Simulation summary

DFT-r2SCAN gives YScAs2 (No. 166) a volume-normalized absorption cross section of a small nanosphere in water (400–700 nm) of 12 μm²/μm³ and a volume-normalized absorption cross section of a small nanosphere in water (700–1350 nm) of 3.7 μm²/μm³. DFT-r2SCAN predicts that AgZn3Ga3 (No. 176) has a volume-normalized absorption cross section of a small nanosphere in water (400–700 nm) of 4.0 μm²/μm³ and a volume-normalized absorption cross section of a small nanosphere in water (700–1350 nm) of 0.98 μm²/μm³. DFT-r2SCAN gives HfNiAl2 (No. 123) a volume-normalized absorption cross section of a small nanosphere in water (400–700 nm) of 16 μm²/μm³ and a volume-normalized absorption cross section of a small nanosphere in water (700–1350 nm) of 5.5 μm²/μm³. DFT-r2SCAN predicts that BaHg (No. 221) has a volume-normalized absorption cross section of a small nanosphere in water (400–700 nm) of 46 μm²/μm³ and a volume-normalized absorption cross section of a small nanosphere in water (700–1350 nm) of 6.8 μm²/μm³. DFT-r2SCAN predicts that Y2WCoSi2C (No. 8) has a volume-normalized absorption cross section of a small nanosphere in water (400–700 nm) of 13 μm²/μm³ and a volume-normalized absorption cross section of a small nanosphere in water (700–1350 nm) of 5.2 μm²/μm³. DFT-r2SCAN predicts that Ti2NbRh (No. 123) has a volume-normalized absorption cross section of a small nanosphere in water (400–700 nm) of 13 μm²/μm³ and a volume-normalized absorption cross section of a small nanosphere in water (700–1350 nm) of 3.7 μm²/μm³. DFT-r2SCAN gives Mg5Pd4Al4 (No. 87) a volume-normalized absorption cross section of a small nanosphere in water (400–700 nm) of 15 μm²/μm³ and a volume-normalized absorption cross section of a small nanosphere in water (700–1350 nm) of 2.8 μm²/μm³. DFT-r2SCAN gives BaSrIn2Sn2 (No. 194) a volume-normalized absorption cross section of a small nanosphere in water (400–700 nm) of 13 μm²/μm³ and a volume-normalized absorption cross section of a small nanosphere in water (700–1350 nm) of 2.5 μm²/μm³.